Computed values

1. tetragonal TlBC4N4 [I4_1/a, No. 88]: r2SCAN+rVV10 net magnetic moment 0.00 μB/formula unit
2. tetragonal ULi3O4 [I4/mmm, No. 139]: OFR2 (remark: other calculations of this phase find no net moment) net magnetic moment 1.00 μB/formula unit
3. PdB [P-3m1]: r2SCAN meta-GGA net magnetic moment 0.00 μB/formula unit
4. tetragonal Ru2CaSrO6 [P4/mmm, No. 123]: WC (remark: another spin order may be lower) net magnetic moment 3.50 μB/formula unit
5. trigonal VInCaF6 [P312, No. 149]: HSEsol net magnetic moment 2.00 μB/formula unit
6. cubic AgPt4Tm [F-43m, No. 216]: r2SCAN meta-GGA (remark: 4f moments left out) net magnetic moment 0.00 μB/formula unit
7. orthorhombic Ni6Fe2Cr [Fmmm, No. 69]: r2SCAN meta-GGA net magnetic moment 5.86 μB/formula unit
8. hexagonal PbHgGd [P6_3/mmc, No. 194]: GGA-PBE (remark: another spin order may be lower) net magnetic moment 7.15 μB/formula unit
9. NbS [Fm-3m]: r2SCAN meta-GGA net magnetic moment 0.00 μB/formula unit
10. rhombohedral NiNbTa2P2S2 [R3m, No. 160]: GGA-PBEsol net magnetic moment 0.00 μB/formula unit
11. orthorhombic Ir2CaSi [Cmcm, No. 63]: r2SCAN meta-GGA net magnetic moment 0.00 μB/formula unit
12. triclinic Y9C3O2NF6 [P1, No. 1]: r2SCAN meta-GGA net magnetic moment 0.00 μB/formula unit
13. EuSnSeTe [I-4m2]: r2SCAN meta-GGA (remark: another spin order may be lower) net magnetic moment 6.95 μB/formula unit
14. hexagonal ZnSi2O5 [P6/mmm, No. 191]: r2SCAN meta-GGA net magnetic moment 0.00 μB/formula unit
15. tetragonal AlGaMn2 [P4/mmm, No. 123]: r2SCAN meta-GGA net magnetic moment 0.00 μB/formula unit
16. tetragonal ReWSrNaO8 [I-4, No. 82]: r2SCAN meta-GGA net magnetic moment 0.00 μB/formula unit
17. orthorhombic SnZrS3 [Pnma, No. 62]: r2SCAN meta-GGA net magnetic moment 0.00 μB/formula unit
18. orthorhombic Ga3Co2La3 [Cmcm, No. 63]: r2SCAN meta-GGA net magnetic moment 0.00 μB/formula unit
19. La6Zn4O13 [Ima2]: r2SCAN+U net magnetic moment 0.00 μB/formula unit
20. hexagonal In2SrP2 [P6_3/mmc, No. 194]: HSE06 hybrid DFT net magnetic moment 0.00 μB/formula unit
21. monoclinic TlCuSO5H [P2_1/m, No. 11]: r2SCAN+U+rVV10 (remark: the magnetic order is undecided) net magnetic moment 1.00 μB/formula unit
22. rhombohedral MnSe [R-3m, No. 166]: vdW-DF net magnetic moment 0.00 μB/formula unit
23. orthorhombic SnTi6Pb2Sr3O18 [Amm2, No. 38]: HSEsol net magnetic moment 0.00 μB/formula unit
24. orthorhombic Nb2YN4 [Cmcm, No. 63]: r2SCAN meta-GGA net magnetic moment 0.00 μB/formula unit
25. LaAgNb2O7 [I-4m2]: r2SCAN meta-GGA net magnetic moment 0.00 μB/formula unit
26. Na2Sb(AsF6)F6 [P312]: r2SCAN meta-GGA net magnetic moment 0.00 μB/formula unit
27. monoclinic Zn3IrSr3 [C2/m, No. 12]: r2SCAN meta-GGA net magnetic moment 0.00 μB/formula unit
28. monoclinic Zn2La4CsGeAsO5 [P2/m, No. 10]: r2SCAN meta-GGA net magnetic moment 0.00 μB/formula unit
29. RbPbI3 [Pnma]: r2SCAN+rVV10 net magnetic moment 0.00 μB/formula unit
30. tetragonal Ni3PdFe2Mn2 [P4/mmm, No. 123]: GGA-PBEsol (remark: another spin order may be lower) net magnetic moment 14.76 μB/formula unit
31. Ba3ZnU2O9 [P-3m1]: r2SCAN+U net magnetic moment 0.00 μB/formula unit
32. MnAu8Cu2 [C2/m]: GGA-PBEsol (remark: another spin order may be lower) net magnetic moment 4.10 μB/formula unit